{"formula": "CoCuAg8", "sg": "Cmmm", "xc": "DFT-r2SCAN", "remark": "not the ground state", "magnetic moment [μB per atom]": 0.2}
{"formula": "NiIr", "sg": "P4/mmm", "xc": "DFT-r2SCAN", "magnetic moment [μB per atom]": 0.0}
{"formula": "Sr2ScNpS6", "sg": "P21/c", "xc": "DFT-r2SCAN", "magnetic moment [μB per atom]": 0.0}
{"formula": "SmAg₂Zn₃", "sg": "P6/mmm", "xc": "DFT-r2SCAN", "remark": "4f moments left out", "magnetic moment [μB per atom]": 0.0}
{"formula": "LaGa₃O₃", "sg": "P1", "xc": "DFT-r2SCAN", "magnetic moment [μB per atom]": 0.0}
{"formula": "Sc₄SnSiN", "sg": "Cmcm", "xc": "DFT-r2SCAN", "magnetic moment [μB per atom]": 0.1}
{"formula": "Ti₂NbSi₂", "sg": "P4/mbm", "xc": "r²SCAN+rVV10", "magnetic moment [μB per atom]": 0.0}
{"formula": "Y2PtSe5", "sg": "P21/m", "xc": "r²SCAN+rVV10", "magnetic moment [μB per atom]": 0.0}
{"formula": "MoInO₄", "sg": "Cmmm", "case": "(010) surface, 13.6 Å thick layer", "xc": "DFT-r2SCAN", "magnetic moment [μB per atom]": 0.2}
{"formula": "trirutile Ta₂VO₆", "xc": "r²SCAN+U", "magnetic moment [μB per atom]": 0.0}
{"formula": "BaLa12Sn2MoO24", "sg": "P-1", "xc": "DFT-r2SCAN", "remark": "the magnetic order is undecided", "magnetic moment [μB per atom]": 0.1}
{"formula": "Hf₄FeCo", "sg": "I422", "xc": "DFT-r2SCAN", "magnetic moment [μB per atom]": 0.0}